tetragonal Ge2O8PoZr [I-4], temperature: 300 by Boltzmann equation in PET-MAD (on a structure that the potential relaxed and DFT didn't) -> phonon mean free path at which the normalized cumulative κL reaches 0.5 (BTE with an MLFF, T = 300 K) 22.5 nm
rhombohedral AsLaOZn [R-3m], temperature: 300 by Boltzmann equation in PET-OMat (on a structure that the potential relaxed and DFT didn't) -> phonon mean free path at which the normalized cumulative κL reaches 0.5 (BTE with an MLFF, T = 300 K) 48.2 nm
tolovkite (IrSSb), temperature: 300 by Boltzmann equation in PET-OMAD (on a structure that the potential relaxed and DFT didn't) -> phonon mean free path at which the normalized cumulative κL reaches 0.5 (BTE with an MLFF, T = 300 K) 162.5 nm
rhombohedral B2Na2O6Pt [R-3], temperature: 300, grain: 20 by Boltzmann equation in PET-MAD (on a structure that the potential relaxed and DFT didn't) -> phonon mean free path at which the normalized cumulative κL reaches 0.5 (BTE with an MLFF, T = 300 K) 23.7 nm, average lattice thermal conductivity at room temperature for a grain size of 20 nm (BTE, machine-learning potential) 2.9 W/mK
TiGeO4 [Cmmm], temperature: 300 by Boltzmann equation in PET-MAD (on a structure that the potential relaxed and DFT didn't) -> phonon mean free path at which the normalized cumulative κL reaches 0.5 (BTE with an MLFF, T = 300 K) 22.0 nm
NaMgP [P4/nmm], temperature: 300 by Boltzmann equation in PET-OMAD (on a structure that the potential relaxed and DFT didn't) -> phonon mean free path at which the normalized cumulative κL reaches 0.5 (BTE with an MLFF, T = 300 K) 3.9 nm
orthorhombic CaSiSr [Pnma], temperature: 300 by Boltzmann equation in PET-MAD (on a structure that the potential relaxed and DFT didn't) -> phonon mean free path at which the normalized cumulative κL reaches 0.5 (BTE with an MLFF, T = 300 K) 32.4 nm
GaAcO3 [Pm-3m], temperature: 300 by Boltzmann equation in PET-MAD (on a structure that the potential relaxed and DFT didn't) -> phonon mean free path at which the normalized cumulative κL reaches 0.5 (BTE with an MLFF, T = 300 K) 6.7 nm
monoclinic CaNa2O4Pb [P2/m], temperature: 300 by Boltzmann equation in PET-MAD (on a structure that the potential relaxed and DFT didn't) -> phonon mean free path at which the normalized cumulative κL reaches 0.5 (BTE with an MLFF, T = 300 K) 19.1 nm
monoclinic BeP2Sr [P2_1/m], temperature: 300 by Boltzmann equation in PET-OMAD (on a structure that the potential relaxed and DFT didn't) -> phonon mean free path at which the normalized cumulative κL reaches 0.5 (BTE with an MLFF, T = 300 K) 28.2 nm
trigonal GeO6RaTe [P312], temperature: 300 by Boltzmann equation in PET-MAD (on a structure that the potential relaxed and DFT didn't) -> phonon mean free path at which the normalized cumulative κL reaches 0.5 (BTE with an MLFF, T = 300 K) 24.6 nm